crystal & space group & functional & result \\
\hline
Cd1 Co4 O5 & I-4m2 & DFT (r2SCAN) & cell volume V (20 atoms) 250.6 Å³ \\
C4 Hf2 Mo1 Si1 & P3m1 & hybrid DFT (HSE06) & cell volume (Z = 1) 108.6 Å³ \\